AsPO$_{5}$ (P2$_{1}$2$_{1}$2$_{1}$, no. 19) / r2SCAN (remark: signs depend on the cell's orientation) / r$_{63}$^el: -0.12 pm/V / r$_{52}$^el: -0.11 pm/V / r$_{41}$^el: -0.12 pm/V
Sn$_{2}$TiIn$_{3}$O$_{6}$ (C2/m, no. 12), ordered C2/m structure with 56% unlike-atom pairs / r2SCAN / computed energy gap: 0.00 eV
MnNdSbO (P4/nmm, no. 129) / HSE06 (remark: 4f levels left out) / computed minimum direct band gap: 1.46 eV / computed band gap including spin-orbit coupling: 1.00 eV
Y(CN2)F (Cmcm) / r2SCAN / ΔE(VB1–VB2): 0.40 eV
Mo$_{3}$Ca$_{2}$O$_{8}$ (P6$_{3}$mc, no. 186) / r2SCAN+U / energy separation to the next valence band of the same spin: 0.00 eV
thallium bismuth sulfide (R-3m, no. 166), absolute temperature 300 K / r2SCAN+rVV10 / cubic-to-harmonic force ratio in percent at classical thermal displacements: 23 / percentage contribution of four-phonon processes to the scattering of heat-carrying phonons: 19 / wave-like tunneling share of κ$_{L}$ in percent: 19
alpha-zinc orthophosphate (1 1 -2) surface, Zn-terminated, with ZnO$_{2}$ beneath / r2SCAN / surface energy σ: 0.71 J/m2
chalcopyrite magnesium germanium phosphide, Ge$_\text{Mg}$ defect, at the chemical potential limit most favorable to the defect / r2SCAN with HSE06 band edges / defect formation energy E^f for a mid-gap Fermi level: 1.32 eV
Zr$_{5}$Sb$_{3}$Se (30-34) surface (P6$_{3}$/mcm, no. 193) / r2SCAN / work function Φ: 3.73 eV
KHIF (Cm, no. 8) / r2SCAN+rVV10 / m*$_{DOS}$ (electrons): 0.36 m0 / effective density of states at the conduction band edge at 300 K: 5.3e+18 cm⁻³ / energy of the next conduction band above the lowest one: 1.23 eV / m$_{h}$*: 2.9 m0 / hole DOS mass m$_{dh}$: 5.3 m0 / effective valence band density of states (300 K): 3.1e+20 cm⁻³
GaZnON (Pca2$_{1}$, no. 29), v$_\text{Ga}$ defect / HSE06 (remark: further charges may be stable) / ε(3+/+) − E$_{v}$: 1.15 eV / E$_{c}$ − ε(3+/+): 1.53 eV / ε(+/0) − E$_{v}$: 1.68 eV / E$_{c}$ − ε(+/0): 1.00 eV
Ca3MgMo4O16 (C2), +3% shear strain between [001] and [010] / rSCAN / computed lowest direct band-gap energy E$_{dir}$: 3.215 eV